Calculated properties

FeGa (space group No. 166) / DFT (r2SCAN) / shear modulus of elasticity: 53 GPa / Young's modulus: 140 GPa